{"formula": "Y2Hf4O11", "sg": "Cm", "xc": "GGA-PBE", "unit-cell volume (34 atoms) [Å³]": 431.8, "volume per atom [Å³]": 12.70}
{"formula": "Mg3CdS4", "sg": "P-43m", "xc": "PET-MAD-S 1.6 (machine-learned potential)", "unit-cell volume [Å³]": 186.5, "number of atoms in the cell": 8}